Calculated properties

[r2SCAN meta-GGA] monoclinic Na₂Ti₉O₁₉ (sodium titanium oxide) (C2/m): energy above hull (E_hull) = 21 meV/atom, cohesive energy (E_coh) = 6.46 eV atom⁻¹, ρ = 3.72 g/cc